Simulation summary

Experiment gives FeNb2O6 (columbite, Pbcn) an optical gap of 2.08 eV (Fe2+ to Nb5+ charge-transfer transition). According to HSE, FeNb2O6 [P42/mnm] has a calculated lowest direct bandgap of 1.85 eV.
At the r2SCAN+rVV10 shifted to the HSE06 gap level, KPdH2Cl8 [P-1] shows a n∞ of 2.21, an optical permittivity ε_opt of 4.88, a refractive index at 589 nm of 2.43, an optical birefringence (λ → ∞) of 0.390, an optical anisotropy Δn (589 nm) of 0.657 and a photon energy at which the direct absorption coefficient reaches 1 μm⁻¹ of 1.82 eV.
According to SevenNet-0+D3(BJ) (machine-learned potential), C18H8N4O2 [C2/m] (uniaxial strain ∥ [100]: -1%) has a strain-induced change in total energy of 0.000 meV per atom and an axial stress under uniaxial loading (tensile positive) of -0.007 GPa.
According to r2SCAN+rVV10, C16H14BaO8 [C2/c] has a principal EFG component Vzz at the Ba site of 5.89 ×10²¹ V/m², a Ba quadrupolar asymmetry parameter ηQ of 0.75, a magnitude of the Ba quadrupole coupling constant of 33.6 MHz and a position of the highest-frequency peak in the barium NQR spectrum of 18.3 MHz.
According to HSE, Ag3Al5 [Cmm2] (remark: doubtful: it includes the strain energy of another functional's geometry) has an enthalpy of formation of 0.00 eV/atom.
At the r2SCAN+U level, LiMn3CrO8 [R3m] shows a cell volume per atom of 10.4 A^3/atom.
At the r²SCAN level, LaMn6Ge6 [Immm] shows a cell volume per atom of 16.6 A^3/atom.
At the PET-MAD-S 1.6 (machine-learned potential) level, TiTa2Ru [I4/mmm] shows a lowest Γ-point phonon frequency excluding acoustic modes (imaginary reported as negative) of 119.4 cm^-1.
According to r²SCAN, Y3Si6N11 [P4bm] (remark: signs depend on the cell's orientation) has a second-order NLO tensor element d31 of 3.57 pm/V and a second-order NLO tensor element d33 of -1.76 pm/V.
According to r2SCAN+rVV10 with HSE06 band edges, F on the O site in C20H14O2 [P-1] (remark: further charges may be stable) has a no-phonon line energy for electron trapping by the defect in charge state +1 of 2.22 eV, a reorganisation energy λ for electron capture by a centre of charge +1 of 0.20 eV, a mean phonon energy of the q → q − 1 electron-capture transition with q = +1 of 88 meV, a classical ΔEb for nonradiative electron capture at charge +1 of 5.16 eV, an Eem (radiative e⁻ capture, initial charge +1) of 2.02 eV and a PL band width W(300 K) for electron capture by the +1 state of 0.32 eV.
At the rev-vdW-DF2 level, As2Te2S [R-3m] shows a calculated band gap Eg of an isolated single layer of 0.89 eV.
According to GGA-PBEsol, BiTlF6 [R-3] has a lowest Γ-point phonon frequency excluding acoustic modes (imaginary reported as negative) of 66.06 cm^-1, an average high-frequency dielectric constant of 3.109 and a static refractive index n(0) averaged over directions of 1.763.
According to r²SCAN, K4BaSi3O9 [Ama2] (remark: signs depend on the cell's orientation) has an electronic contribution to the electro-optic coefficient r33 of 0.37 pm/V, an electronic contribution to the electro-optic coefficient r13 of -0.13 pm/V, an electronic contribution to the electro-optic coefficient r23 of -0.04 pm/V, an electronic contribution to the electro-optic coefficient r51 of -0.13 pm/V and an electronic contribution to the electro-optic coefficient r42 of -0.04 pm/V.
At the r²SCAN level, La3Pd4Sb4 [Immm] shows an enthalpy of formation of -1.09 eV/atom.
According to r²SCAN, Y2TiGaN [P4/mmm] has a resistivity–mean free path product along the worst axis of 43.0 ×10⁻¹⁶ Ω m² and a spin polarisation of the current of -3 %.
According to r²SCAN, Ba2YO4 [I4/mmm] has a R at λ = 450 nm of 5 %, a R at λ = 550 nm of 12 %, a R at λ = 633 nm of 34 % and a R at λ = 650 nm of 34 %.